Calculated properties

Task: estimate the r2SCAN+rVV10 result for Rb4CuAgAs2 (C2/m).
Answer: energy above the convex hull 1 meV atom⁻¹, E_coh 2.53 eV atom⁻¹ and ρ 4.43 g cm⁻³

Task: estimate the r2SCAN result for Y4GaCSb (Cmcm).
Answer: second-order elastic constant C11 143 GPa, second-order elastic constant C12 33.0 GPa, second-order elastic constant C13 44.6 GPa, second-order elastic constant C22 150 GPa, second-order elastic constant C23 33.4 GPa and second-order elastic constant C33 143 GPa

Q: What does PBEsol+DMFT give for Fe3Ga2 (R-3m)?
A: The largest long-lived d-shell local moment in the paramagnetic state is 1.511 μ_B, the largest equal-time local magnetic moment of any d shell is 2.204 μ_B and the effective mass enhancement is 3.854.

Q: What does r2SCAN give for Li5AlSi2O8 (C2)?
A: The V/N is 10.1 Å3/atom.

Q: What does r2SCAN+rVV10 give for K2Pt7In2Sn6 (P-3m1)?
A: The E_form is -0.50 eV atom⁻¹.

Q: What does PBEsol give for TiV2C2 (R-3m)?
A: The N(E) within ~0.2 eV of EF is 0.358 states/eV per atom.

Task: estimate the r2SCAN result for La5Ni2Ga (I4/mcm).
Answer: N(EF) 0.68 per eV per atom

Q: What does r2SCAN+U give for Cs2UCl5F (Cm)?
A: The n-type DOS effective mass is 10 m0, the electron effective density of states (Nc) at room temperature is 8.5e+20 cm^-3, the energy distance to the next-lowest conduction band with the same spin orientation is 0.00 eV, the spin splitting between the conduction band edges is 0.78 eV, the effective mass of a hole (m*h) is 45 m0 and the valence band DOS mass is 10 m0.

Task: estimate the r2SCAN result for ScPd7Si2 (I4/mmm).
Answer: σ_abs/V for a small spherical nanoparticle in water at λ = 400–700 nm 14 μm²/μm³ and σ_abs/V for a small spherical nanoparticle in water at λ = 700–1350 nm 5.6 μm²/μm³

Task: estimate the WC result for the Mn2Ga2Si(0001) surface (P-3m1) (film thickness 14.9 Å).
Answer: magnetic moment per atom 0.89 μB/atom

Q: What does r2SCAN give for SnSbF5 (Pbcm)?
A: The non-SOC r2SCAN band gap is 4.58 eV.

Task: estimate the r2SCAN result for Ba2As6O11 (P1).
Answer: RI for light linearly polarised in the direction θ = 12° (from z), φ = 81° (from x) 1.821, RI for light linearly polarised in the direction θ = 84° (from z), φ = −40° (from x) 1.937 and RI for light linearly polarised in the direction θ = 80° (from z), φ = −131° (from x) 1.974

Task: estimate the HSE06 result for a lutetium self-interstitial in BaLu2O4 (Pnma).
Answer: no-phonon line energy for hole trapping by the defect in charge state +2 4.37 eV, Franck-Condon shift dFC for capture of a hole by a center of charge +2 0.46 eV, mean energy of the phonons coupled to hole capture by a centre of charge +2 53 meV, Huang–Rhys factor S (lower bound, hole capture, q = +2) 8.7, classical barrier for nonradiative hole capture in charge state +2 8.24 eV and PL peak position for radiative hole capture by the +2 charge state 3.91 eV

Task: estimate the r2SCAN+U result for ErMnO3 (Pnma).
Answer: μ_net without 4f moments 4 μB per formula unit and magnetisation excluding the 4f contribution 0.84 T

Task: estimate the r2SCAN+rVV10 result for ZrTaTe4 (C2/m).
Answer: absorptive part ε2 of the interband dielectric function averaged from 800 to 2500 nm 16

Q: What does r2SCAN+rVV10 give for Fm-3m Co(111) on Cmcm NbB(001)?
A: The work per unit area to separate the interface into two free surfaces is 4.34 J/m², the shortest interatomic distance across the interface is 2.09 Å and the contact potential difference is 1.68 eV.

Q: What does r2SCAN+rVV10 give for C6H10O2S (Pnma)?
A: The main component Vzz of the EFG tensor at O is 11.8 ×10²¹ V/m², the asymmetry parameter of the electric field gradient at O is 0.09, the magnitude of CQ(O) is 7.29 MHz, the highest ν_NQR(O) is 2.18 MHz, the main component Vzz of the EFG tensor at S is 1.33 ×10²¹ V/m² and the asymmetry parameter of the electric field gradient at S is 0.92.

Q: What does PBEsol give for Mo2InGaO8 (Imm2) (+4.5% shear strain between [001] and [010])?
A: The calculated E_gap is 0.00 eV.

Q: What does r2SCAN with HSE06 band edges give for selenium on the sulfur site in Cu2Al2Se3S (C2) (at the chemical potential limit most favorable to the defect)?
A: The energy of formation for net charge 0 with the electron chemical potential at the VBM is -0.02 eV, the energy of formation for net charge -1 with the electron chemical potential at the VBM is 3.21 eV and the energy of formation for net charge -2 with the electron chemical potential at the VBM is 5.49 eV.

Task: estimate the HISS result for BaIn2Sb (P4mm).
Answer: wavenumber of the lowest-lying optical phonon at the Brillouin zone centre (negative if imaginary) 57.92 cm⁻¹

Task: estimate the HSE06+D3 result for magnesium metagermanate (MgGeO3) (P2_1/m) (pressure: 2 GPa).
Answer: unit cell dimension a 5.515 Å, unit-cell edge length b 2.961 Å, unit-cell parameter c 7.226 Å, ρ 4.133 g cm⁻³, average distance from each atom to its closest neighbor 1.780 Å and shortest O–X distance (X in the first shell) 1.712 Å
When MgGeO3 (ilmenite, R-3) at ambient pressure is measured, the density is 4.97 g/cm³.

Q: What does r2SCAN give for Ba2OsH6 (Fm-3m)?
A: The main component Vzz of the EFG tensor at Ba is 0.00 ×10²¹ V/m², the main component Vzz of the EFG tensor at Os is 0.00 ×10²¹ V/m², the main component Vzz of the EFG tensor at H is 1.02 ×10²¹ V/m², the asymmetry parameter of the electric field gradient at H is 0.00, the magnitude of CQ(H) is 0.070 MHz and the highest ν_NQR(H) is 0.053 MHz.

Task: estimate the r2SCAN result for the CaNi2O4(100) surface (Pbcm).
Answer: VBM depth below vacuum 3.41 eV

Task: estimate the r2SCAN result for Sr5CaAl2O8F2 (Fmm2).
Answer: optical dielectric constant 3.20, phonon contribution to the static permittivity 13.3, RI 1.79, n_max − n_min 0.007, sub-bandgap reflectance 0.080 and electronic polarizability 25.0 Å³ per formula unit

Q: What does r2SCAN+rVV10 give for BiTeSe (C2/m) (for T = 600 K)?
A: The median speed of heat-carrying phonons along the highest-κ direction is 1.2 km/s and the median phonon lifetime (heat-carrying modes, κ_max direction) is 6.5 ps.

Q: What does r2SCAN give for Y3Au2Al9 (Immm)?
A: The partial DOS of Y 4d states at EF per eV and Y atom is 0.49, the partial DOS of Au 5d states at EF per eV and Au atom is 0.061 and the partial DOS of Al 3p states at EF per eV and Al atom is 0.13.

Q: What does DD-RSH-CAM give for carbon incorporated on the phosphorus sublattice in Zn2Si2AsP3 (C2) (at (0, 0.74, 0.5) on the 2b Wyckoff position)?
A: The (0/-) thermodynamic transition level above the valence band edge is 0.04 eV and the (0/-) thermodynamic transition level below the conduction band edge is 1.90 eV.

Task: estimate the r2SCAN+rVV10 result for TlSbO2 (C2/c).
Answer: calculated E_gap 1.34 eV

Task: estimate the r2SCAN result for LuPt2Cu3 (R3m).
Answer: Cu 3d PDOS per atom integrated over occupied states 9.7 and DOS-weighted average of E − EF over occupied Cu 3d states -3.08 eV

Q: What does HSE06 give for trirutile magnesium tantalate (-4.5% (001) biaxial strain)?
A: The average electron effective mass is 1.25 m0.

Task: estimate the PBEsol result for La2AgAuIn2Ga4 (C2) (+0.8% (001) biaxial strain).
Answer: wavenumber of the lowest-lying optical phonon at the Brillouin zone centre (negative if imaginary) 44.38 cm⁻¹

Q: What does r2SCAN give for Ni6SnSb (Pmm2)?
A: The plasma frequency is 4.65 eV, the Fermi velocity vF (rms) is 4.07 ×10⁵ m/s, the electrical resistivity times electron MFP is 9.66 ×10⁻¹⁶ Ω m², the ħω_p,min is 3.79 eV, the largest principal plasma frequency is 5.29 eV and the electrical resistivity times electron mean free path (ρ·λ) for transport along the best axis is 7.44 ×10⁻¹⁶ Ω m².